According to VASP (PBEsol with hybrid band edges), Si, doped with 10^15.1 cm⁻³ Zn, grown at 700 °C with 10^−2 bar of hydrogen, annealed at 675 °C has a log10 hole carrier concentration (cm-3) of 14.84 and a thermodynamic supersaturation of 0.221 eV.

At the DFT code (r2SCAN) level, lithium-doped SnSe with a dopant concentration of 10^18.64 cm⁻³, grown at 283 °C and anion share 1 shows a log10 hole carrier concentration (cm-3) of 19.31, a log10 dopant solubility [cm^-3] of 19.44 and a thermodynamic supersaturation of -0.115 eV.

According to VASP (PBEsol), zinc-doped InAs with a dopant concentration of 10^18.85 cm⁻³, grown at 900 °C and anion share 0.54 has a log10 hole carrier concentration (cm-3) of 18.88, an acceptor ionization energy EA of 0.0153 eV and a thermodynamic supersaturation of -0.853 eV.

At the VASP (PBEsol with hybrid band edges) level, zinc-doped GaAs with a dopant concentration of 10^20 cm⁻³, grown at 900 °C and anion share 0.3 shows a log10 hole carrier concentration (cm-3) of 19.92, an acceptor ionization energy EA of 0.0223 eV, a base-10 logarithm of the compensating charge per cubic centimeter of 18.89 and a thermodynamic supersaturation of 0.0692 eV.

According to our DFT code (r2SCAN), GaSb, doped with 10^18.1 cm⁻³ Ge, grown at 520 °C with anion share 0.5 has a log10 hole carrier concentration (cm-3) of 18.27, an acceptor ionization energy EA of 0.0103 eV, a base-10 logarithm of the compensating charge per cubic centimeter of 12.46 and a thermodynamic supersaturation of -0.646 eV.

According to VASP (PBEsol with hybrid band edges), a solid solution of 5 mol% AlAs in GaAs, Mg-doped at a level of 10^16.8 cm⁻³, grown under hydrogen (10^−0.5 bar, 550 °C, anion share 0.65) and thermally annealed at 550 °C has a log10 hole carrier concentration (cm-3) of 16.79, a base-10 logarithm of the compensating charge per cubic centimeter of 12.69, a log10 dopant solubility [cm^-3] of 17.70 and a thermodynamic supersaturation of -0.293 eV.

According to our DFT code (r2SCAN), ZnSe grown in a hydrogen ambient (10^0 bar, 600 °C, anion share 0.04) with N at a doping level of 10^20.7 cm⁻³ and given a post-growth anneal at 600 °C has a log10 hole carrier concentration (cm-3) of 20.58, a log10 dopant solubility [cm^-3] of 19.41 and a thermodynamic supersaturation of 0.224 eV.

According to VASP (PBEsol), potassium-doped SnS with a dopant concentration of 10^19.95 cm⁻³, grown at 500 °C and anion share 0.98 has a log10 hole carrier concentration (cm-3) of 19.99, a base-10 logarithm of the compensating charge per cubic centimeter of 13.92 and a thermodynamic supersaturation of 0.0186 eV.

According to VASP (PBEsol with hybrid band edges), a solid solution of 45 mol% InP in GaP, Mg-doped at a level of 10^17 cm⁻³, grown under hydrogen (10^−1 bar, 900 °C, anion share 0.5) and thermally annealed at 475 °C has a log10 hole carrier concentration (cm-3) of 16.98, an acceptor ionization energy EA of 0.0365 eV and a thermodynamic supersaturation of -0.580 eV.

According to VASP (PBEsol with hybrid band edges), germanium–silicon with 35% silicon content, doped with indium to 10^19.5 atoms/cm³ and tin to 10^20 atoms/cm³ and grown at 550 °C in a hydrogen ambient of 10^0 bar has a log10 hole carrier concentration (cm-3) of 19.50, an acceptor ionization energy EA of 0.0444 eV, a base-10 logarithm of the compensating charge per cubic centimeter of 12.87 and a thermodynamic supersaturation of 0.655 eV.

According to VASP (PBEsol with hybrid band edges), CuScO2 (dopant: Mg, doping density: 10^19.85/cm³, growth: 835 °C at anion share 0 and Cu share 0) has a log10 hole carrier concentration (cm-3) of 18.78 and a thermodynamic supersaturation of 0.0896 eV.

At the VASP (PBEsol with hybrid band edges) level, GaSb, doped with 10^20.1 cm⁻³ Be, grown at 700 °C with anion share 0.56 shows a log10 hole carrier concentration (cm-3) of 20.10, an acceptor ionization energy EA of 0.0101 eV, a log10 dopant solubility [cm^-3] of 19.93 and a thermodynamic supersaturation of 0.0883 eV.

According to our DFT code (r2SCAN), niobium-doped WS2 with a dopant concentration of 10^20.3 cm⁻³, grown at 1100 °C and anion share 0.85 has a log10 hole carrier concentration (cm-3) of 20.30 and a thermodynamic supersaturation of -0.414 eV.

According to VASP (PBEsol with hybrid band edges), GaAs with 50% InAs, doped with 10^19.85 cm⁻³ Zn, grown at 900 °C with anion share 0.7 and 10^−1 bar of hydrogen, annealed at 400 °C has a log10 hole carrier concentration (cm-3) of 19.79, an acceptor ionization energy EA of 0.0192 eV, a base-10 logarithm of the compensating charge per cubic centimeter of 18.7 and a thermodynamic supersaturation of -0.179 eV.

According to VASP (PBEsol with hybrid band edges), silicon (dopant: gallium, concentration: 10^20.04 atoms/cm³, growth temperature: 700 °C) has a log10 hole carrier concentration (cm-3) of 20.04, a base-10 logarithm of the compensating charge per cubic centimeter of 17.57 and a thermodynamic supersaturation of 0.453 eV.

At the VASP (PBEsol with hybrid band edges) level, GaSe, doped with 10^17.6 cm⁻³ Mg, grown at 350 °C with anion share 0.75 shows a log10 hole carrier concentration (cm-3) of 12.75.